Crystal	Symmetry	Functional	Result
NaLaO2	R-3m, #166	DFT-LDA	unit cell volume (hexagonal axes, 12 atoms) 183.2 Å³; volume per atom 15.27 Å³
diamond cubic Si	Fd-3m	r2SCAN meta-GGA	unit cell volume 161.4 Å³; number of atoms in the cell 8; volume per atom 20.17 Å³
SrPbMo2O8	I-4	r2SCAN meta-GGA	unit cell volume (Z = 2) 355.8 Å³
Zn5S3Se2	R3m, #160	PET-OMat-S (machine-learned potential)	unit cell volume (hexagonal axes) 646.2 Å³; number of formula units Z 3
BaCo3Cu2	P6/mmm, #191	HSE06 hybrid DFT	unit cell volume (6 atoms) 103.2 Å³
TiV6Mo5	Cmmm, #65	PET-OMat-S (machine-learned potential)	unit cell volume (Z = 2) 349.3 Å³
tetragonal GeP	I4mm	r²SCAN+rVV10	unit cell volume (Z = 2) 71.08 Å³
ordered Cd0.8Hg0.2S	Cm, #8	Stillinger-Weber (force field)	unit cell volume 497.9 Å³; number of atoms in the cell 20
ZnGeN2	P3m1, #156	GGA-PBE	unit cell volume 47.95 Å³; number of formula units Z 1
MnVB6	Cm, #8	r2SCAN meta-GGA	unit cell volume 120.4 Å³; number of atoms in the cell 16
Ca2InS2Br3	C2/m, #12	r2SCAN meta-GGA	unit cell volume 963.5 Å³; number of formula units Z 4
ScAl3O6	Cm, #8	GGA-PBE	unit cell volume (20 atoms) 206.1 Å³; volume per atom 10.30 Å³
zircon (ZrSiO4)	-	SevenNet-0 (machine-learned potential)	unit cell volume (24 atoms) 271.8 Å³
Bi4SiO4(CO3)4	I-42d	HSE06 hybrid DFT	unit cell volume (Z = 4) 1756 Å³; volume per atom 17.56 Å³
LuNi4GeB	F-43m, #216	r2SCAN meta-GGA	unit cell volume (Z = 4) 393.4 Å³
SrCaPt2SiGe5	Amm2	MACE-MPA-0 (machine-learned potential)	unit cell volume (20 atoms) 407.4 Å³; volume per atom 20.37 Å³
Ca6As3P	Cm, #8	GGA-PBEsol	unit cell volume 535.8 Å³; number of formula units Z 2
TiW2Al5	P4/mmm, #123	PET-MAD-S 1.6 (machine-learned potential)	unit cell volume 121.6 Å³; number of formula units Z 1; volume per atom 15.20 Å³
Ca2GeSiO6	P21/c, #14	r2SCAN meta-GGA	unit cell volume 194.8 Å³; number of formula units Z 2
Sc2Co2Sn	Immm, #71	r2SCAN meta-GGA	unit cell volume (10 atoms) 172.6 Å³
Mg2ScSbO6	R3	BEEF-vdW	unit cell volume (hexagonal axes, 30 atoms) 341.3 Å³
β-Na3SbS4	-	SevenNet-l3i5+D3(BJ) (machine-learned potential)	unit cell volume 344.2 Å³; number of formula units Z 2
ScMg2Se3F	P-6m2, #187	CHGNet 0.3.0 (machine-learned potential)	unit cell volume 133.1 Å³; number of formula units Z 1; volume per atom 19.01 Å³
cubic BaSnO3	Pm-3m	r²SCAN+rVV10	unit cell volume 70.40 Å³; number of formula units Z 1
SrCaPb6	P4/mmm, #123	r2SCAN meta-GGA	unit cell volume 245.6 Å³; number of formula units Z 1
ordered In0.25Ga0.75N	Cm, #8	PET-OMAD-S+D3(BJ) (machine-learned potential)	unit cell volume (16 atoms) 194.5 Å³
Yb3SnO	Pm-3m, #221	SevenNet-l3i5 (machine-learned potential)	unit cell volume (5 atoms) 108.6 Å³
CaRh2GeSi	I4mm	r2SCAN meta-GGA	unit cell volume 172.1 Å³; number of formula units Z 2
rhombohedral MoS2	-	HSE06+D3(BJ)	unit cell volume (hexagonal axes) 149.1 Å³; number of formula units Z 3; volume per atom 16.57 Å³
Ta3SiC4	P-43m	PET-OMat-S (machine-learned potential)	unit cell volume 106.5 Å³; number of formula units Z 1
Ba3Th2UN6	C2/m, #12	r2SCAN meta-GGA	unit cell volume (24 atoms) 456.0 Å³; volume per atom 19.00 Å³
baddeleyite-type TiO2	-	GGA-PBEsol	unit cell volume 114.5 Å³; number of formula units Z 4